Formula	Symmetry	Method	Remark	Result
MgFeScO$_4$	Imma	r2SCAN+U	-	Néel temperature 22 K; mean-field transition temperature T$_{MF}$ 33 K; Curie-Weiss temperature θ$_{CW}$ -72 K; width of the magnon spectrum 5.4 meV; maximum magnon propagation speed 3.4 km/s; slowest magnon speed 0.85 km/s
MgVBO$_4$	Cmcm	r2SCAN+U	-	Néel temperature 40 K; mean-field transition temperature T$_{MF}$ 223 K; Curie-Weiss temperature θ$_{CW}$ -225 K
Ca$_2$Mn$_2$P$_2$N	C2/m	r2SCAN	-	Néel temperature 780 K; mean-field transition temperature T$_{MF}$ 1540 K; Curie-Weiss temperature θ$_{CW}$ -1280 K; width of the magnon spectrum 246 meV; maximum magnon propagation speed 83 km/s; slowest magnon speed 31 km/s
VCo$_4$Al$_5$	P4/mmm	r2SCAN	The state that began with all its spins parallel has moments of quite other sizes and reversed spins on V and Co2, and lies 24 meV per spin above this order in r2SCAN, which is far less than spins in those directions do in the model. So its spins don't follow the model, and none of these values can be relied on	Néel temperature 762 K; mean-field transition temperature T$_{MF}$ 1430 K; Curie-Weiss temperature θ$_{CW}$ -1280 K; width of the magnon spectrum 584 meV; slowest magnon speed 110 km/s
SrNi2V2O8	R-3	r2SCAN+U	-	Néel temperature 29 K; mean-field transition temperature T$_{MF}$ 88 K; Curie-Weiss temperature θ$_{CW}$ -94 K; width of the magnon spectrum 22 meV; maximum magnon propagation speed 6.6 km/s
V$_4$WFe	P4/mmm	r2SCAN	-	Néel temperature 863 K; mean-field transition temperature T$_{MF}$ 1420 K; Curie-Weiss temperature θ$_{CW}$ -2150 K; width of the magnon spectrum 635 meV; maximum magnon propagation speed 130 km/s; slowest magnon speed 93 km/s
RbMnScSe$_3$	Cmcm	r2SCAN	-	Néel temperature 154 K; mean-field transition temperature T$_{MF}$ 319 K; Curie-Weiss temperature θ$_{CW}$ -407 K; width of the magnon spectrum 40 meV; maximum magnon propagation speed 24 km/s
Sc$_2$ZrCu$_3$	P4/mmm	r2SCAN	-	Néel temperature 149 K; mean-field transition temperature T$_{MF}$ 291 K; Curie-Weiss temperature θ$_{CW}$ 282 K; width of the magnon spectrum 344 meV; maximum magnon propagation speed 7.3 km/s; slowest magnon speed 3.7 km/s
TlCuAsO$_4$	C2/c	r2SCAN+U	-	Néel temperature 21 K; mean-field transition temperature T$_{MF}$ 113 K; Curie-Weiss temperature θ$_{CW}$ -108 K; width of the magnon spectrum 59 meV; maximum magnon propagation speed 31 km/s
AuCrSe$_2$	R$\bar{3}$m	r2SCAN	-	Néel temperature 107 K; mean-field transition temperature T$_{MF}$ 194 K; Curie-Weiss temperature θ$_{CW}$ 168 K; width of the magnon spectrum 52 meV; maximum magnon propagation speed 2.5 km/s
Li3CrH2O2	Cmmm	r2SCAN	-	Néel temperature 67 K; mean-field transition temperature T$_{MF}$ 230 K; Curie-Weiss temperature θ$_{CW}$ -234 K; width of the magnon spectrum 39 meV; maximum magnon propagation speed 16 km/s; slowest magnon speed 3.8 km/s
BaSr2CoF8	P2/m	r2SCAN+U	-	Néel temperature 1.1 K; mean-field transition temperature T$_{MF}$ 4.8 K; Curie-Weiss temperature θ$_{CW}$ -4.9 K; width of the magnon spectrum 0.83 meV; maximum magnon propagation speed 0.52 km/s; slowest magnon speed 0.05 km/s